V3Au5 [Amm2] by DFT-PBEsol (remark: doubtful) → N(E) within ~0.2 eV of EF 1.048 states/eV per atom, spin polarisation near the Fermi level 27.03 %, max. atomic spin moment ms 1.751 μB
VMg2NaF8 [Cmmm, #65] by r2SCAN+U → hole mass along the b-axis 20 m0, hole effective mass along [100] 33 m0
PtZnGa [Cm] by DFT (r2SCAN) → ρλ figure of merit along the worst transport axis 11.9 ×10⁻¹⁶ Ω m²
film of cubic LaMg2 (110) on tetragonal CdZnTe2 (112) [zincblende (110)] by r2SCAN+rVV10 (remark: this method failed a lab check: work of separation) → work of separation 1.55 J/m^2
Al3La4Si [Pmm2, #25] by DFT (r2SCAN) → d(log moment)/d(log volume) 0.73, bulk modulus of elasticity 50.0 GPa
CuLaOTe [P4/nmm, #129] by DFT (r2SCAN) → hole effective mass (harmonic mean over directions) 0.481 m0
TaCuK2Se4 [Fddd, #70] by r2SCAN+rVV10 → square root of the per-axis mean-square displacement (MSD) of K at 0 K 0.071 Å, square root of the per-axis mean-square displacement (MSD) of Cu at 0 K 0.054 Å, square root of the per-axis mean-square displacement (MSD) of Ta at 0 K 0.034 Å, square root of the per-axis mean-square displacement (MSD) of Se at 0 K 0.050 Å
Fe4Nb4Si7 [I4/mmm, #139] by DFT (r2SCAN) → mean atomic volume 13.2 Å^3/atom